Computed values

Compound & Space group & Method & Result \\
\hline
Ba$_{2}$SnGe & Amm2 & MACE-MPA-0 (machine-learned potential) & cell volume 293.6 Å³; number of formula units Z 2 \\
Fr2KAlCl6 & Fm-3m & PET-MAD-S 1.6 (machine-learned potential) & unit-cell volume 1220 Å³; number of formula units Z 4 \\
ordered Hf$_{0.5}$Zr$_{0.5}$O$_{2}$ & I-4m2 & r²SCAN & volume of the conventional unit cell 169.1 Å³; number of atoms in the cell 12 \\
ordered AlP$_{0.5}$As$_{0.25}$Sb$_{0.25}$ & Pmm2 & PET-MAD-S 1.6+D3(BJ) (machine-learned potential) & cell volume V (8 atoms) 182.6 Å³ \\
WRu4Ag3 & I4/mmm & HSEsol & conventional cell volume (Z = 2) 233.2 Å³ \\
Pd6PbBi & P4/mmm & r²SCAN & volume of the unit cell 136.5 Å³; number of formula units Z 1; volume per atom 17.06 Å³ \\
BeAl & P-6m2 & MACE-MPA-0 (machine-learned potential) & unit cell volume 24.65 Å³; number of formula units Z 1; volume per atom 12.33 Å³ \\
BaSrTa$_{2}$O$_{6}$ & P4/mmm & PBE & conventional cell volume 135.9 Å³; number of formula units Z 1; volume per atom 13.59 Å³ \\
Li$_{5}$TaO$_{5}$ & C2/m & r2SCANh & unit cell volume (22 atoms) 211.4 Å³; volume per atom 9.610 Å³ \\
La2YScO6 & Pm & MACE-MPA-0 (machine-learned potential) & unit-cell volume (Z = 1) 169.3 Å³; volume per atom 16.93 Å³ \\
Pt$_{8}$Ni & I4/mmm & MEAM (force field) & cell volume (Z = 2) 263.4 Å³ \\
Al$_{5}$N$_{2}$P$_{2}$Bi & I-4m2 & PBEsol & conventional cell volume 347.6 Å³; number of atoms in the cell 20 \\